- FePSe [P2_1/c, monoclinic], Pb replacing P, 1 in 12: DFT-HSE06 calculated maximum bandgap in the neighbourhood of the Fermi energy 0.467 eV, calculated energy gap between occupied and unoccupied states 0.000 eV